First-principles data

Task: estimate the an optimally tuned hybrid (PBE-based, with a spin-orbit correction) result for orthorhombic calcium orthostannate (Ca2SnO4) in Pbam.
Answer: calculated excess of the least direct gap over the band gap, by the optimally tuned hybrid 0.08 eV

Q: What does r2SCAN+rVV10 give for triclinic C20H20Cl2N4PtS4 in P-1?
A: The bulk over shear modulus is 2.88, the longitudinal sound speed is 2.99 km/s, the transverse sound speed is 1.45 km/s, the mean sound speed is 1.63 km/s, the Debye temperature is 215 K and the minimum lattice thermal conductivity is 0.64 W/(m K).

Q: What does r2SCAN+rVV10 give for triclinic C6H15NO2 in P-1?
A: The electron density of states mass is 2.2 m_e, the effective density of conduction states at 300 K is 7.9e+19 per cm³, the distance to the next conduction band is 0.10 eV, the hole mass is 6.6 m_e, the hole density of states mass is 8.5 m_e and the effective density of valence states at 300 K is 6.2e+20 per cm³.

Q: What does r²SCAN give for Sc2SnC MAX phase?
A: The bulk modulus is 101 GPa.

Q: What does PET-MAD-S 1.6 (machine-learned potential) give for monoclinic KInPo in P21/m?
A: The formation energy is -0.7 eV per atom.

Q: What does r²SCAN give for orthorhombic Fe2RuSi in Pmmm?
A: The formation energy is -0.3 eV per atom.

Q: What does r²SCAN give for tetragonal Y2FeAgC in P4/mmm?
A: The elastic constant (C11) is 203 GPa, the elastic constant (C12) is 37.6 GPa, the elastic constant (C13) is 39.4 GPa, the elastic constant (C33) is 257 GPa, the elastic constant (C44) is 40.4 GPa and the elastic constant (C66) is 37.7 GPa.

Q: What does r²SCAN give for hexagonal CaPdPb(11-20) surface in P-62m (2 Pd (out of 3 Pd) termination above Ca)?
A: The work function is 3.6 eV.

Q: What does OFR2 give for rhombohedral CdPbF6 in R-3 ((0001) biaxial strain, ε = +3%)?
A: The energy relative to the unstrained cell is 1.120 meV/atom and the mean in-plane stress, positive in tension is 0.520 GPa.

Q: What does r²SCAN give for monoclinic LaRhSn3 in P2/m?
A: The nearest neighbours (Rh–Sn) is 2.56 Å and the nearest neighbours (La–Sn) is 3.44 Å.

Q: What does r²SCAN give for orthorhombic Mn3CP in Cmcm?
A: The interband ε2 (0.5 eV) is 49, the interband ε2 (0.75 eV) is 35, the interband ε2 (1 eV) is 38, the interband ε2 (1.25 eV) is 34, the interband ε2 (1.5 eV) is 29 and the interband ε2 (2 eV) is 21.

Task: estimate the r2SCAN + spin-orbit coupling result for tetragonal Hf2FeCo in P4/mmm.
Answer: orbital moments (spins along c, Co) 0.058 μB, orbital moments (spins along [110], Fe) 0.020 μB and orbital moments (spins along [110], Co) 0.060 μB